DFT results

At the r2SCAN+rVV10, harmonic level, Nb4P3N (P63/mmc) shows a ratio of the lowest phonon gap's upper edge to its lower (1 if there is no gap) by r2SCAN of 1.12, a zero-point energy by r2SCAN of 52.9 meV per atom and a vibrational entropy at 298 K by r2SCAN of 174.4 J/(mol K).

At the r2SCAN level, intermetallic YPdIn3 (Pnma, no. 62) shows an energy above hull of 52 meV/atom, a cohesive energy of 3.69 eV/atom, a states at Fermi level of 0.40 per eV per atom, an unenhanced Sommerfeld coefficient of 4.75 mJ/(mol K²) and a density of 7.82 g/cm³.

At the r2SCAN level, Ca2Fe2Co3C4 (Fmmm) shows an energy above hull of 214 meV/atom, a cohesive energy of 5.28 eV/atom, a states at Fermi level of 0.16 per eV per atom, an unenhanced Sommerfeld coefficient of 4.2 mJ/(mol K²) and a density of 5.96 g/cm³.

At the PBEsol+DMFT level, intermetallic NiSn2 (I4/mcm, no. 140) shows an electronic heat capacity coefficient γ of 3.540 mJ/(mol K²).

According to r2SCAN, La5Co2Pd (I4/mcm) has an energy above hull of 89 meV/atom, a cohesive energy of 4.32 eV/atom, a states at Fermi level of 0.79 per eV per atom, an unenhanced Sommerfeld coefficient of 14.96 mJ/(mol K²) and a density of 7.39 g/cm³.

According to PBEsol+DMFT, a (111)-oriented surface of intermetallic Mn3Pt (Pm-3m, no. 221) (thickness t = 4.1 Å) has an electronic heat capacity coefficient γ of 28.816 mJ/(mol K²).

According to r2SCAN, intermetallic SrMg4Pt2 (P42/mnm, no. 136) has an energy above hull of 9 meV/atom, a cohesive energy of 3.54 eV/atom, a states at Fermi level of 0.40 per eV per atom, an unenhanced Sommerfeld coefficient of 6.65 mJ/(mol K²), a density of 6.39 g/cm³ and a formation energy with spin-orbit coupling of -0.662 eV/atom.

According to r2SCAN+rVV10, intermetallic Sr5Bi3 (P63/mcm, no. 193) has a vibrational entropy (50 K) of 85.6 J/(mol K), a vibrational entropy (100 K) of 191.2 J/(mol K), a vibrational entropy (200 K) of 319.2 J/(mol K), a vibrational entropy (298 K) of 397.6 J/(mol K), a vibrational entropy (600 K) of 535.2 J/(mol K) and a vibrational entropy (1000 K) of 637.6 J/(mol K).